Simulation summary

Crystal; Symmetry; Method; Remark; Result
Cs2AgF4; Cmce; DFT-r2SCAN; -; magnetic moment per formula unit 1.00 μB
Ni₂Co; C2/m; PBEsol+SOC; -; total spin moment 2.88 μB/formula unit
Ti₃Sr₂O₈; C2/m; DFT-r2SCAN; -; total spin moment 0.00 μB per formula unit
Zr₂MgN₃; C2/m; DFT-r2SCAN; -; net magnetic moment per f.u. 0.00 μB
zinc tungsten oxide; F4̄3m; DFT-PBE; -; net magnetic moment 0.00 μB per formula unit
strontium digermanide; I4₁/amd; DFT-r2SCAN; -; magnetic moment 0.00 μB per formula unit
SnZr₁₅O₃₂; P1; r²SCAN0; -; total magnetic moment per formula unit 0.00 μB
B2 MgAu; Pm-3m; DFT-r2SCAN; -; magnetic moment per formula unit 0.00 μB
ZrYb₄N₄; R3̄m; DFT-r2SCAN; the magnetic order is undecided; magnetic moment 0.00 μB per formula unit
CoCu2; P-3m1; DFT-HSE06; -; magnetic moment 2.09 μB/formula unit
MnCoLuO₄; R3m; AM05; another spin order may be lower; net magnetic moment 6.85 μB per formula unit
UMgBa₃S₆; R3̄c; r²SCAN+rVV10; -; magnetic moment per formula unit 2.00 μB
NbO2Br; Pnma; r²SCAN+D4; -; magnetic moment 0.00 μB/formula unit
SrLa4Zn5; P4/mmm; DFT-r2SCAN; -; net magnetic moment per f.u. 0.04 μB
Cr₂GdKO₆; P4/mmm; SCAN; another spin order may be lower; magnetic moment 11.0 μB/formula unit
AlB2-type CrB2; P6/mmm; LDA (VWN); -; magnetic moment per formula unit 0.35 μB
Fe₂Sc₃Si₄; C2/m; DFT-r2SCAN; -; magnetic moment 0.00 μB/formula unit
Cr2PdTe6; P-31m; DFT-PBEsol; other calculations of this phase find no net moment; magnetic moment per formula unit 5.01 μB
TaPbF₇; P2₁/m; PBE0; -; magnetic moment 0.00 μB/formula unit
CuSiBSe₄; I4̄; DFT-r2SCAN; -; net magnetic moment per f.u. 0.00 μB
Al₅CuW₈; P4/mmm; DFT-r2SCAN; -; magnetic moment per formula unit 0.00 μB
PbNi₃CoGe; P3m1; DFT (LDA); -; net moment 0.00 μB/formula unit
BiAg₂Y₅; I4/mcm; DFT-PBEsol; -; total spin moment 0.00 μB per formula unit
ZrTl₂Se₃; P2₁/m; DFT-r2SCAN; -; net magnetic moment 0.00 μB per formula unit
cubic perovskite barium metasilicate; -; DFT-HSE06; -; magnetic moment 0.00 μB per formula unit
NiAsO₄; I4₁md; HISS; -; total spin moment 1.00 μB per formula unit
CrMnAs2; Pmn21; DFT (LDA); -; total magnetic moment per formula unit 3.07 μB
WC-type vanadium(IV) carbide; -; DFT-HSE06; another spin order may be lower; magnetic moment 0.90 μB/formula unit
V₇Ga₈MgO₂₄; P3̄m1; r²SCAN+U; the magnetic order is undecided; total spin moment 13.00 μB per formula unit
H₅O₂F; C2; DFT-r2SCAN; -; total spin moment per formula unit 0.00 μB
In₂IrCo; Fm3̄m; DFT-PBEsol; -; total magnetic moment per formula unit 0.00 μB
Pt₁₀WMn; C2/m; r²SCAN-L; not the ground state; magnetic moment 4.78 μB per formula unit